Simulation summary

Crystal  Space group  System  Method  Remark  Result
BaNbSbO6  P-31c  Eu-on-Ba substitution (EuBa)  r2SCAN with HSE06 band edges  -  emission width at 300 K (hole capture at charge 0) 0.42 eV
CdZnTe2  I-42d  -  r2SCAN+rVV10 with independent particles and HSE06's gap  -  spread of the onset of absorption between polarisations 0.02 eV; electronic permittivity by independent particles 7.36; limiting solar efficiency of a film 500 nm thick 23.3 %; absorption coefficient at 589 nm 2.73 per μm
2H-WSe2  P6_3/mmc  Ru-on-W substitution (RuW)  DD-RSH-CAM  -  emission width at 300 K (electron capture at charge +1) 0.21 eV
K3CaPu2O6  C2/m  -  r2SCAN+U  -  states at the Fermi level 0.31 per eV per atom
WCrFe  Imma  -  DFT (r2SCAN)  -  volume 12.3 Å³/atom
Cu3Au(111) on a C-terminated W2C(110) substrate  -  -  r2SCAN+rVV10  -  work of separation 2.52 J/m²; work of adhesion (at most twice the metal's surface energy) 2.52 J/m²; contact angle 56.8 degrees; spacing 1.83 Å
LiFeP2O7  P21  -  r2SCAN+U  without LO-TO splitting  top optical phonon 1211 cm-1
Ba3InGa4  C2/m  -  DFT (r2SCAN)  -  interband ε2 (3 eV) 8.7; interband ε2 (5 eV) 5.0
Sr2Mg6Au3  P-62m  -  DFT (r2SCAN)  -  states at the Fermi level per eV per atom of its element (Sr 4d) 0.76; states at the Fermi level per eV per atom of its element (Au 5d) 0.039
Ag2ZnSiSSe3  Cm  -0.8% biaxial strain in the (100) plane  hybrid DFT (HSE06)  -  lowest optical phonon at the zone centre (negative if imaginary) 44.89 cm⁻¹
TlPt2S3  P-3m1  -  r2SCAN+rVV10  -  free path beyond which half of the heat is carried at 300 K by the Boltzmann equation in r2SCAN 20.4 nm; share of the heat-carrying phonons' scattering that is by four-phonon collisions at 300 K by the Boltzmann equation in r2SCAN 9.2 %
In2GeS4  Pnma  -  DFT (r2SCAN)  -  bulk modulus 45 GPa
Rb3SmY2S6  C2/m  -  r2SCAN+rVV10  -  mean electron mass 0.56 m_e
Re(0001) on BaO-ended BaZrO3(001) (cubic perovskite structure)  -  -  r2SCAN+rVV10  the interface didn't stay intact  spacing 2.50 Å
Ba3Nb in contact with amorphous Al2O3  -  -  DFT (r2SCAN)  a learned potential made the glass  work function of the parted electrode 2.283 eV
CrAl3  I4/mmm  -  DFT (r2SCAN)  not the ground state  lowest optical phonon at the zone centre (negative if imaginary) 230.2 cm⁻¹
CuMnTe4  P2/m  (10-1) surface, ending in half a plane of Cu over Te  r2SCAN+rVV10  -  work function 5.11 eV
Co4Ni7PdH  P4/mmm  double counting: fixed, bands: r2scan, kelvin: 600  r2SCAN+DMFT at 600 K with a fixed double counting, paramagnetic  -  paramagnet's gap by DMFT 0.0 eV; paramagnet's largest lasting local moment along one axis by DMFT 1.01 μB; largest instantaneous local moment along one axis by DMFT 1.66 μB
K2NiZr2F12·6H2O  P2_1/c  -  r2SCAN+U  -  mean electron mass 43.00 m_e
CsPaWO6  Imma  -  r2SCAN shifted to the HSE06 gap  -  refractive index at long wavelengths 2.05; electronic permittivity 4.20; refractive index at 589 nm 2.12; birefringence at long wavelengths 0.019; birefringence at 589 nm 0.015; Abbe number 19
Nb5Cr  Cmmm  -  DFT (r2SCAN)  without LO-TO splitting  top optical phonon 245 cm-1
hexagonal GaS(0001) with an orthorhombic LaOS(110) overlayer  -  -  r2SCAN+rVV10  -  work of separation 0.359 J/m²; shortest distance across 3.18 Å; interface dipole -0.372 eV
Cs2ThI6  Fm-3m  -  hybrid DFT (HSE06)  -  calculated band gap 3.85 eV
Ba2TiTaO6  Fm-3m  -  DFT (r2SCAN)  -  density 7.48 g/cm³; energy above competing phases -7 meV/atom; cohesive energy 6.70 eV/atom; states at Fermi level 0.25 per eV per atom